Calculated properties

Calculations on potassium strontium molybdenum fluoride (KSrMoF$_{6}$) (P$\bar{3}$1c, no. 163) with r²SCAN+U yield a main component V$_{zz}$ of the EFG tensor at F of 7.00 ×10²¹ V/m² and an EFG asymmetry (F) of 0.20.
With DFT-r2SCAN, we obtain for intermetallic Sc$_{6}$NiGa$_{3}$ (P2$_{1}$/m, no. 11) a main component V$_{zz}$ of the EFG tensor at Ni of -3.51 ×10²¹ V/m², an EFG asymmetry (Ni) of 0.93, a Ni quadrupolar coupling constant C$_{Q}$ (absolute value) of 13.7 MHz and a highest nuclear quadrupole resonance frequency of nickel of 7.79 MHz.
Calculations on potassium yttrium tin bromide (KYSnBr$_{6}$) (P$\bar{3}$1c, no. 163) with r²SCAN+rVV10 yield a main component V$_{zz}$ of the EFG tensor at Sn of 0.88 ×10²¹ V/m², an EFG asymmetry (Sn) of 0.00, a main component V$_{zz}$ of the EFG tensor at Br of -11.7 ×10²¹ V/m², an EFG asymmetry (Br) of 0.52, a Br quadrupolar coupling constant C$_{Q}$ (absolute value) of 87.2 MHz and a highest nuclear quadrupole resonance frequency of bromine of 45.5 MHz.
With r²SCAN+U+rVV10, we obtain for potassium thallium chromium chloride (K$_{2}$Tl$_{2}$CrCl$_{6}$) (C2/m, no. 12) a main component V$_{zz}$ of the EFG tensor at Cr of -5.70 ×10²¹ V/m², an EFG asymmetry (Cr) of 0.05, a Cr quadrupolar coupling constant C$_{Q}$ (absolute value) of 20.7 MHz and a highest nuclear quadrupole resonance frequency of chromium of 10.3 MHz.
Calculations on Ce3MnBi5 (P63/mcm) with r²SCAN+rVV10 yield a main component V$_{zz}$ of the EFG tensor at Mn of 0.42 ×10²¹ V/m², an EFG asymmetry (Mn) of 0.00, a Mn quadrupolar coupling constant C$_{Q}$ (absolute value) of 3.35 MHz and a highest nuclear quadrupole resonance frequency of manganese of 1.00 MHz.
Calculations on MoNi5Pt6 (Cmmm) with DFT-r2SCAN yield a main component V$_{zz}$ of the EFG tensor at Mo of 2.47 ×10²¹ V/m², a Mo quadrupolar coupling constant C$_{Q}$ (absolute value) of 1.32 MHz and a highest nuclear quadrupole resonance frequency of molybdenum of 0.385 MHz.
Calculations on europium silver silicide (Eu$_{2}$AgSi$_{3}$) (Fddd, no. 70) with DFT-r2SCAN yield a main component V$_{zz}$ of the EFG tensor at Ag of 14.2 ×10²¹ V/m² and an EFG asymmetry (Ag) of 0.04.
With r²SCAN+U, we obtain for Mn2NbV3O12 (Pm) a main component V$_{zz}$ of the EFG tensor at Nb of 8.32 ×10²¹ V/m², an EFG asymmetry (Nb) of 0.19, a Nb quadrupolar coupling constant C$_{Q}$ (absolute value) of 64.4 MHz and a highest nuclear quadrupole resonance frequency of niobium of 10.7 MHz.
Calculations on bismuth scandium sulfide (BiSc$_{8}$S$_{4}$) (I4/m, no. 87) with DFT-r2SCAN yield a main component V$_{zz}$ of the EFG tensor at Bi of -31.0 ×10²¹ V/m², an EFG asymmetry (Bi) of 0.00, a Bi quadrupolar coupling constant C$_{Q}$ (absolute value) of 316 MHz, a highest nuclear quadrupole resonance frequency of bismuth of 52.7 MHz, a main component V$_{zz}$ of the EFG tensor at S of 1.01 ×10²¹ V/m² and an EFG asymmetry (S) of 0.27.
Calculations on intermetallic Ba$_{2}$Ir$_{3}$ (Cmce, no. 64) with DFT-r2SCAN yield a main component V$_{zz}$ of the EFG tensor at Ba of -13.7 ×10²¹ V/m², an EFG asymmetry (Ba) of 0.35, a Ba quadrupolar coupling constant C$_{Q}$ (absolute value) of 78.2 MHz and a highest nuclear quadrupole resonance frequency of barium of 39.9 MHz.
Calculations on Li$_{2}$PbTeO$_{6}$ (Pnn2, no. 34) with DFT-r2SCAN yield a main component V$_{zz}$ of the EFG tensor at Pb of -13.9 ×10²¹ V/m², an EFG asymmetry (Pb) of 0.01, a main component V$_{zz}$ of the EFG tensor at Te of -4.87 ×10²¹ V/m² and an EFG asymmetry (Te) of 0.18.
Calculations on Ba2Pd2Ge (Fdd2) with DFT-r2SCAN yield a main component V$_{zz}$ of the EFG tensor at Ba of -13.5 ×10²¹ V/m², an EFG asymmetry (Ba) of 0.61, a Ba quadrupolar coupling constant C$_{Q}$ (absolute value) of 77.0 MHz, a highest nuclear quadrupole resonance frequency of barium of 40.8 MHz, a main component V$_{zz}$ of the EFG tensor at Pd of -14.3 ×10²¹ V/m² and an EFG asymmetry (Pd) of 0.65.
With DFT-r2SCAN, we obtain for intermetallic Ti$_{2}$Pt$_{9}$Al (P4/mmm, no. 123) a main component V$_{zz}$ of the EFG tensor at Ti of 0.15 ×10²¹ V/m², an EFG asymmetry (Ti) of 0.00, a Ti quadrupolar coupling constant C$_{Q}$ (absolute value) of 0.913 MHz, a highest nuclear quadrupole resonance frequency of titanium of 0.196 MHz, a main component V$_{zz}$ of the EFG tensor at Al of 0.09 ×10²¹ V/m² and an EFG asymmetry (Al) of 0.00.
With DFT-r2SCAN, we obtain for Y2Fe3Ni (R-3m) a main component V$_{zz}$ of the EFG tensor at Y of -3.28 ×10²¹ V/m², an EFG asymmetry (Y) of 0.00, a main component V$_{zz}$ of the EFG tensor at Fe of -4.02 ×10²¹ V/m², an EFG asymmetry (Fe) of 0.16, a main component V$_{zz}$ of the EFG tensor at Ni of -2.17 ×10²¹ V/m² and an EFG asymmetry (Ni) of 0.00.
Calculations on nickel rhodium germanide (Ni$_{8}$Rh$_{2}$Ge) (C2/m, no. 12) with DFT-r2SCAN yield a main component V$_{zz}$ of the EFG tensor at Rh of -1.07 ×10²¹ V/m², an EFG asymmetry (Rh) of 0.98, a main component V$_{zz}$ of the EFG tensor at Ge of 1.08 ×10²¹ V/m², an EFG asymmetry (Ge) of 0.22, a Ge quadrupolar coupling constant C$_{Q}$ (absolute value) of 5.12 MHz and a highest nuclear quadrupole resonance frequency of germanium of 0.850 MHz.
With DFT-r2SCAN, we obtain for intermetallic Sr$_{3}$PdSn$_{3}$ (C2/m, no. 12) a main component V$_{zz}$ of the EFG tensor at Pd of 5.88 ×10²¹ V/m², an EFG asymmetry (Pd) of 0.20, a Pd quadrupolar coupling constant C$_{Q}$ (absolute value) of 93.8 MHz and a highest nuclear quadrupole resonance frequency of palladium of 27.9 MHz.
With DFT-r2SCAN, we obtain for CdP$_{6}$N$_{12}$H$_{4}$ (Cmce, no. 64) a main component V$_{zz}$ of the EFG tensor at Cd of -4.77 ×10²¹ V/m², an EFG asymmetry (Cd) of 0.24, a main component V$_{zz}$ of the EFG tensor at H of 3.33 ×10²¹ V/m², an EFG asymmetry (H) of 0.18, a H quadrupolar coupling constant C$_{Q}$ (absolute value) of 0.230 MHz and a highest nuclear quadrupole resonance frequency of hydrogen of 0.183 MHz.
With r²SCAN+rVV10, we obtain for LaSnOTe$_{2}$ (P4/nmm, no. 129) a main component V$_{zz}$ of the EFG tensor at O of 0.91 ×10²¹ V/m², an EFG asymmetry (O) of 0.00, an O quadrupolar coupling constant C$_{Q}$ (absolute value) of 0.564 MHz and a highest nuclear quadrupole resonance frequency of oxygen of 0.169 MHz.
With DFT-r2SCAN, we obtain for Ba2Ir3Al9 (Cmcm) a main component V$_{zz}$ of the EFG tensor at Ba of 14.1 ×10²¹ V/m², an EFG asymmetry (Ba) of 0.26, a Ba quadrupolar coupling constant C$_{Q}$ (absolute value) of 80.3 MHz and a highest nuclear quadrupole resonance frequency of barium of 40.6 MHz.
With DFT-r2SCAN, we obtain for SrSiF (R$\bar{3}$m, no. 166) a main component V$_{zz}$ of the EFG tensor at F of -0.38 ×10²¹ V/m² and an EFG asymmetry (F) of 0.00.
With DFT-r2SCAN, we obtain for FeGaGe (Fddd) a main component V$_{zz}$ of the EFG tensor at Ge of -9.96 ×10²¹ V/m², an EFG asymmetry (Ge) of 0.02, a Ge quadrupolar coupling constant C$_{Q}$ (absolute value) of 47.2 MHz and a highest nuclear quadrupole resonance frequency of germanium of 7.86 MHz.
Calculations on intermetallic Mg$_{2}$RhBi (P4/mmm, no. 123) with DFT-r2SCAN yield a main component V$_{zz}$ of the EFG tensor at Mg of 0.93 ×10²¹ V/m², an EFG asymmetry (Mg) of 0.00, a Mg quadrupolar coupling constant C$_{Q}$ (absolute value) of 4.47 MHz, a highest nuclear quadrupole resonance frequency of magnesium of 1.34 MHz, a main component V$_{zz}$ of the EFG tensor at Rh of 6.20 ×10²¹ V/m² and an EFG asymmetry (Rh) of 0.00.
Calculations on intermetallic PdPt$_{3}$ (I4/mmm, no. 139) with DFT-r2SCAN yield a main component V$_{zz}$ of the EFG tensor at Pd of 0.49 ×10²¹ V/m², an EFG asymmetry (Pd) of 0.00, a Pd quadrupolar coupling constant C$_{Q}$ (absolute value) of 7.90 MHz and a highest nuclear quadrupole resonance frequency of palladium of 2.37 MHz.
Calculations on barium silver copper fluoride (BaAgCu$_{2}$F$_{8}$) (I$\bar{4}$, no. 82) with r²SCAN+U yield a main component V$_{zz}$ of the EFG tensor at Ag of -10.5 ×10²¹ V/m², an EFG asymmetry (Ag) of 0.00, a main component V$_{zz}$ of the EFG tensor at Ba of 2.46 ×10²¹ V/m², an EFG asymmetry (Ba) of 0.00, a Ba quadrupolar coupling constant C$_{Q}$ (absolute value) of 14.0 MHz and a highest nuclear quadrupole resonance frequency of barium of 7.01 MHz.
With r²SCAN+rVV10, we obtain for thallium rhodium bromide (TlRhBr$_{6}$) (C2/m, no. 12) a main component V$_{zz}$ of the EFG tensor at Tl of -10.1 ×10²¹ V/m², an EFG asymmetry (Tl) of 0.34, a main component V$_{zz}$ of the EFG tensor at Rh of 5.08 ×10²¹ V/m² and an EFG asymmetry (Rh) of 0.23.
Calculations on intermetallic NbNi$_{3}$Al$_{2}$ (P4/mmm, no. 123) with DFT-r2SCAN yield a main component V$_{zz}$ of the EFG tensor at Nb of -2.32 ×10²¹ V/m², an EFG asymmetry (Nb) of 0.00, a Nb quadrupolar coupling constant C$_{Q}$ (absolute value) of 17.9 MHz, a highest nuclear quadrupole resonance frequency of niobium of 2.99 MHz, a main component V$_{zz}$ of the EFG tensor at Al of 0.14 ×10²¹ V/m² and an EFG asymmetry (Al) of 0.00.
Calculations on intermetallic BaMg$_{6}$Bi$_{4}$ (I4/mmm, no. 139) with r²SCAN+rVV10 yield a main component V$_{zz}$ of the EFG tensor at Ba of 0.54 ×10²¹ V/m², an EFG asymmetry (Ba) of 0.00, a Ba quadrupolar coupling constant C$_{Q}$ (absolute value) of 3.05 MHz and a highest nuclear quadrupole resonance frequency of barium of 1.53 MHz.
With DFT-r2SCAN, we obtain for dysprosium tin carbide (Dy$_{3}$SnC) (Pm$\bar{3}$m, no. 221) a main component V$_{zz}$ of the EFG tensor at Sn of 0.00 ×10²¹ V/m² and a main component V$_{zz}$ of the EFG tensor at C of 0.00 ×10²¹ V/m².
With DFT-r2SCAN, we obtain for intermetallic Ti$_{2}$NiCu (P4/mmm, no. 123) a main component V$_{zz}$ of the EFG tensor at Ti of 0.96 ×10²¹ V/m², an EFG asymmetry (Ti) of 0.00, a Ti quadrupolar coupling constant C$_{Q}$ (absolute value) of 5.73 MHz, a highest nuclear quadrupole resonance frequency of titanium of 1.23 MHz, a main component V$_{zz}$ of the EFG tensor at Ni of 0.92 ×10²¹ V/m² and an EFG asymmetry (Ni) of 0.00.
With DFT-r2SCAN, we obtain for Ni4ZnN (C2/c) a main component V$_{zz}$ of the EFG tensor at Zn of 2.50 ×10²¹ V/m², an EFG asymmetry (Zn) of 0.52, a Zn quadrupolar coupling constant C$_{Q}$ (absolute value) of 7.39 MHz, a highest nuclear quadrupole resonance frequency of zinc of 2.11 MHz, a main component V$_{zz}$ of the EFG tensor at N of -0.99 ×10²¹ V/m² and an EFG asymmetry (N) of 0.99.
Calculations on BaPd2As2 (P4/mmm) with DFT-r2SCAN yield a main component V$_{zz}$ of the EFG tensor at Ba of -4.62 ×10²¹ V/m², an EFG asymmetry (Ba) of 0.00, a Ba quadrupolar coupling constant C$_{Q}$ (absolute value) of 26.4 MHz, a highest nuclear quadrupole resonance frequency of barium of 13.2 MHz, a main component V$_{zz}$ of the EFG tensor at As of 11.9 ×10²¹ V/m² and an EFG asymmetry (As) of 0.00.
With DFT-r2SCAN, we obtain for strontium calcium iridium oxide (Sr$_{2}$CaIrO$_{6}$) (Fm$\bar{3}$m, no. 225) a main component V$_{zz}$ of the EFG tensor at Sr of 0.164 ×10²¹ V/m², an EFG asymmetry (Sr) of 0.00, a Sr quadrupolar coupling constant C$_{Q}$ (absolute value) of 1.21 MHz, a highest nuclear quadrupole resonance frequency of strontium of 0.202 MHz, a main component V$_{zz}$ of the EFG tensor at Ca of -0.135 ×10²¹ V/m² and an EFG asymmetry (Ca) of 0.00.